Simulation summary

compound  space group  theory  remark  result
hexagonal Mn4S2TeSe  P-6m2  MACE-MPA-0 (machine-learned potential)  not the ground state  unit-cell volume 154.7 Å³; number of formula units Z 1
trigonal Cu2InScO4  P-31m  MACE-MPA-0+D3(BJ) (machine-learned potential)  -  unit cell volume (24 atoms) 323.1 Å³
CoMn2O4  I41/amd  PBE  -  conventional cell volume 298.2 Å³; number of formula units Z 4; volume per atom 10.65 Å³
rhombohedral NbVRu3Pb2  R3m  PBEsol  -  conventional cell volume (hexagonal axes) 361.9 Å³; number of atoms in the cell 21